First-principles data

Crystal, Space group, Theory, Result
Sn2GeSi, P-4m2, PET-MAD-S 1.6 (machine-learned potential), conventional cell volume 112.6 Å³; number of formula units Z 1
CsIBr2, "R-3m, no. 166", SCAN, cell volume (hexagonal axes) 480.3 Å³; number of formula units Z 3